Simulation summary

With r2SCAN, we obtain for AgAlO2 (space group R3m, no. 160) a highest frozen-ion linear electro-optic coefficient of 3.56 pm/V.
Calculations on ScGeTaO6 (space group P42nm, no. 102) with r2SCAN yield a calculated energy gap of 2.91 eV.
With r²SCAN+U, we obtain for Mn2F7 (space group C2/m, no. 12) a DOS effective mass m_d* of the conduction band of 1.9 mₑ, a 300 K effective density of conduction-band states N_C of 6.7e+19 per cm³, a CB1–CB2 separation within the CBM spin channel of 0.52 eV, a separation between E_c↑ and E_c↓ of 2.15 eV, an effective mass of holes of 2.5 mₑ and a m_dh* of 3.3 mₑ.
Calculations on Ba3CrSn2O9 (space group C2/m, no. 12) with r²SCAN+U yield a mean atoms-in-molecules (AIM) basin volume for Ba of 20.9 Å³, a mean atoms-in-molecules (AIM) basin volume for Cr of 7.0 Å³, a mean atoms-in-molecules (AIM) basin volume for Sn of 9.5 Å³ and a mean atoms-in-molecules (AIM) basin volume for O of 12.5 Å³.
With r2SCAN, we obtain for AgAuCd2 (space group Fm-3m, no. 225) a calculated SOC-corrected band gap of 0.00 eV.
Calculations on Pd3Si (space group Pnma) with r2SCAN (remark: metallic, and in good metals electrons carry most of the heat) yield a carrier thermal conductivity at room temperature according to the Wiedemann–Franz law of 30 W m-1 K-1, a K/G of 3.65, a P-wave velocity V_P of 4.91 km/s, a transverse elastic wave velocity v_t of 2.20 km/s, a mean sound velocity v_m of 2.48 km/s, a Debye temperature (Θ_D) of 303 K and a minimum lattice thermal conductivity κ_min of 0.87 W m-1 K-1.
With r2SCAN, we obtain for La3Cu2In7 (space group R-3m, no. 166) an ε_2 at 0.5 eV excluding the intraband (Drude) term of 40, an ε_2 at 0.75 eV excluding the intraband (Drude) term of 37, an ε_2 at 1 eV excluding the intraband (Drude) term of 41, an ε_2 at 1.25 eV excluding the intraband (Drude) term of 43, an ε_2 at 1.5 eV excluding the intraband (Drude) term of 37 and an ε_2 at 2 eV excluding the intraband (Drude) term of 27.
Calculations on Y5HfP6 (space group C2/m, no. 12) with r2SCAN yield a free-carrier plasma frequency of 3.41 eV, a v_F,rms of 7.67 ×10⁵ m/s, a ρ·λ of 33.1 ×10⁻¹⁶ Ω m², a smallest principal plasma frequency of 3.31 eV, a highest plasma frequency ω_p in any direction of 3.56 eV and a resistivity–mean free path product along the best axis of 30.2 ×10⁻¹⁶ Ω m².
With PBEsol, we obtain for SrAg2Te2 (space group P-3m1) (remark: doubtful) a direction-averaged optical dielectric constant of 9.944 and a directionally averaged long-wavelength refractive index of 3.153.
With r2SCAN, we obtain for BaLaMgSbO6 (space group F-43m, no. 216) a r2SCAN-calculated gap in the absence of spin-orbit effects of 3.94 eV.
Calculations on Nb2PdIn (space group Pmma, no. 51) with r2SCAN yield an average QTAIM charge of Nb of 0.31 e, an average QTAIM charge of Pd of -0.84 e and an average QTAIM charge of In of 0.23 e.
With WC, we obtain for ScFe4Ga (space group F-43m, no. 216) (parallel spins) a total magnetic moment per atom of 1.04 μB/atom.
Calculations on Bi4O4Se3 (space group Amm2, no. 38) with r2SCAN yield a volume of 19.8 Å3/atom.
Calculations on MgCdGe2As4 (space group I-4) with GW (G0W0 from r²SCAN) yield a calculated minimum direct energy gap of 1.20 eV, a quasiparticle weight at the valence band maximum of 0.76, a quasiparticle renormalization factor Z at the CBM of 0.77, a calculated SOC-corrected band gap of 1.14 eV and a calculated E_g^dir (with SOC) of 1.14 eV.
Calculations on Sr11LaFe6Mo6O36 (space group P1, no. 1) with r²SCAN+U yield a mean atoms-in-molecules (AIM) basin volume for Sr of 15.7 Å³, a mean atoms-in-molecules (AIM) basin volume for La of 17.6 Å³, a mean atoms-in-molecules (AIM) basin volume for Fe of 7.4 Å³, a mean atoms-in-molecules (AIM) basin volume for Mo of 9.2 Å³ and a mean atoms-in-molecules (AIM) basin volume for O of 12.6 Å³.
Calculations on NdZn(111) [Pm-3m]/Pa(101) [I4/mmm] with r²SCAN+rVV10 yield an interface separation energy of 2.39 J m-2, a minimum atom–atom distance between film and substrate of 2.81 Å and a Φ(NdZn) − Φ(Pa) of 0.14 eV.